First-principles data

compound  space group  case  method  remark  result
orthorhombic TiNb2C2  Immm, orthorhombic  -  SevenNet-0 (machine-learned potential)  -  lowest Γ-point phonon frequency excluding acoustic modes (imaginary reported as negative) 167.0 cm⁻¹
trigonal WTi5C4Si2  P3m1, trigonal  -  SevenNet-l3i5 (machine-learned potential)  -  lowest Γ-point phonon frequency excluding acoustic modes (imaginary reported as negative) 58.84 cm⁻¹
Sr2Ca2P2S  I4/mmm  -  HSE  -  lowest Γ-point phonon frequency excluding acoustic modes (imaginary reported as negative) -62.87 cm⁻¹
rhombohedral Mg2Sc2Ag3  R-3m, rhombohedral  -  PET-MAD-S 1.6 (machine-learned potential)  -  lowest Γ-point phonon frequency excluding acoustic modes (imaginary reported as negative) 55.31 cm⁻¹
matlockite-type BaFCl  P4/nmm  +2.4% shear strain between [001] and [110]  HSE  -  lowest Γ-point phonon frequency excluding acoustic modes (imaginary reported as negative) 79.33 cm⁻¹
Ni3N  P6322  -  PET-OMAD-S (machine-learned potential)  -  lowest Γ-point phonon frequency excluding acoustic modes (imaginary reported as negative) 157.1 cm⁻¹
tetragonal RbNbO3 (rubidium niobate)  P4mm, tetragonal  -  GGA-PBEsol  -  lowest Γ-point phonon frequency excluding acoustic modes (imaginary reported as negative) 109.7 cm⁻¹; one-third of the trace of the high-frequency dielectric tensor 4.255; polarization-averaged long-wavelength refractive index 2.063; optical birefringence (extraordinary minus ordinary) -0.350
tetragonal Hf3ZrGe4Sb4  I4mm, tetragonal  P = 1 GPa  PET-OMat-S (machine-learned potential)  -  lowest Γ-point phonon frequency excluding acoustic modes (imaginary reported as negative) 76.20 cm⁻¹
cubic NaLiAgAs  F-43m, cubic  -  DFT-LDA  -  lowest Γ-point phonon frequency excluding acoustic modes (imaginary reported as negative) 111.5 cm⁻¹
CaMg5Bi4  P-3m1  -  PET-MAD-S 1.6 (machine-learned potential)  -  lowest Γ-point phonon frequency excluding acoustic modes (imaginary reported as negative) 33.61 cm⁻¹; Tr(κL)/3 at 300 K 1.083 W/(m·K); κ_lat ⊥ c at 300 K 1.074 W/(m·K); c-axis κ_lat at 300 K 1.102 W/(m·K); average lattice thermal conductivity of the isotopically pure crystal at 300 K 1.092 W/(m·K)
rhombohedral Ca2ZnAl3  R-3m, rhombohedral  -  GGA-PBEsol  -  lowest Γ-point phonon frequency excluding acoustic modes (imaginary reported as negative) 118.1 cm⁻¹; ρph(300 K) in the ab plane 12.04 μΩ cm; c-axis electron-phonon resistivity at 300 K 14.84 μΩ cm; total EPC strength λ 0.408; electron mean free path at 300 K 8.538 nm
3R-MoS2  R3m  -2% uniaxial strain along [1-100]  DFT-LDA  -  lowest Γ-point phonon frequency excluding acoustic modes (imaginary reported as negative) 295.3 cm⁻¹
Li3TaO4  C2/m  -1% biaxial strain in the (001) plane  GGA-PBEsol  -  lowest Γ-point phonon frequency excluding acoustic modes (imaginary reported as negative) 111.5 cm⁻¹; one-third of the trace of the high-frequency dielectric tensor 4.041; polarization-averaged long-wavelength refractive index 2.010
tetragonal Sc2RuIr  P4/mmm, tetragonal  -  BEEF-vdW  -  lowest Γ-point phonon frequency excluding acoustic modes (imaginary reported as negative) 127.4 cm⁻¹
tetragonal In3PAs2  I-4m2, tetragonal  -  GGA-PBEsol  -  lowest Γ-point phonon frequency excluding acoustic modes (imaginary reported as negative) 49.07 cm⁻¹
cubic Na2PdH6  Fm-3m, cubic  uniaxial strain ∥ [001]: +1%  r2SCAN+D3(BJ)  -  lowest Γ-point phonon frequency excluding acoustic modes (imaginary reported as negative) 152.0 cm⁻¹; one-third of the trace of the high-frequency dielectric tensor 3.382; polarization-averaged long-wavelength refractive index 1.839; optical birefringence (extraordinary minus ordinary) -0.002
monoclinic Li5InO4  C2/m, monoclinic  -  MACE-MPA-0+D3(BJ) (machine-learned potential)  -  lowest Γ-point phonon frequency excluding acoustic modes (imaginary reported as negative) 128.8 cm⁻¹
cubic SrCaCd2  Fm-3m, cubic  -  HSE  -  lowest Γ-point phonon frequency excluding acoustic modes (imaginary reported as negative) 56.69 cm⁻¹
Zr3SeS5  R3  -  rVV10  -  lowest Γ-point phonon frequency excluding acoustic modes (imaginary reported as negative) 59.36 cm⁻¹
MoNi3  Pm-3n  -  MACE-MPA-0 (machine-learned potential)  -  lowest Γ-point phonon frequency excluding acoustic modes (imaginary reported as negative) 105.0 cm⁻¹
trigonal Mo2STe3  P-3m1, trigonal  -2% biaxial strain parallel to (0001)  BEEF-vdW  -  lowest Γ-point phonon frequency excluding acoustic modes (imaginary reported as negative) 13.75 cm⁻¹
monoclinic Hf3Se4Te2  C2/m, monoclinic  -4.5% biaxial strain in (100), no Poisson relaxation  rVV10  -  lowest Γ-point phonon frequency excluding acoustic modes (imaginary reported as negative) 54.56 cm⁻¹
rhombohedral KTlO2  R-3m, rhombohedral  -  optB88-vdW  -  lowest Γ-point phonon frequency excluding acoustic modes (imaginary reported as negative) 105.8 cm⁻¹
TaNbCo6Al4  I4/mmm  -0.75% biaxial strain in the (001) plane  r²SCAN  -  lowest Γ-point phonon frequency excluding acoustic modes (imaginary reported as negative) 106.5 cm⁻¹
cubic AgSnSb  F-43m, cubic  uniaxial strain ∥ [001]: +1.5%  DFT-LDA  doubtful  lowest Γ-point phonon frequency excluding acoustic modes (imaginary reported as negative) 67.10 cm⁻¹
rhombohedral InGa2BAs4  R3m, rhombohedral  -1.6% biaxial strain parallel to (0001)  GGA-PBEsol  -  lowest Γ-point phonon frequency excluding acoustic modes (imaginary reported as negative) 37.88 cm⁻¹
orthorhombic Mo2AlRh  Pmm2, orthorhombic  -  GGA-PBEsol  -  lowest Γ-point phonon frequency excluding acoustic modes (imaginary reported as negative) -39.40 cm⁻¹
monoclinic KSnFI2  P21/m, monoclinic  -  r2SCAN+rVV10  -  lowest Γ-point phonon frequency excluding acoustic modes (imaginary reported as negative) 37.45 cm⁻¹
monoclinic Mg3Zn3S2Te3Se  Cm, monoclinic  -  GGA-PBEsol  -  lowest Γ-point phonon frequency excluding acoustic modes (imaginary reported as negative) 33.86 cm⁻¹; one-third of the trace of the high-frequency dielectric tensor 6.411; polarization-averaged long-wavelength refractive index 2.532
orthorhombic Zr4PdZn  Cmmm, orthorhombic  -  HSE  -  lowest Γ-point phonon frequency excluding acoustic modes (imaginary reported as negative) 34.36 cm⁻¹
cubic ZrPd3B  Pm-3m, cubic  -  MACE-MPA-0 (machine-learned potential)  -  lowest Γ-point phonon frequency excluding acoustic modes (imaginary reported as negative) -52.33 cm⁻¹
monoclinic Sc2WC2  C2/c, monoclinic  -  MACE-MPA-0 (machine-learned potential)  -  lowest Γ-point phonon frequency excluding acoustic modes (imaginary reported as negative) 112.1 cm⁻¹